Calculated properties

At the DFT-LDA level, pyrite-type PtN₂ (-1.5% equibiaxial strain in (111)) shows an orientationally averaged effective hole mass (harmonic average) of 0.285 m₀, a strain energy per atom of 7.656 meV/atom and a mean in-plane normal stress in the tension-positive convention of -8.862 GPa.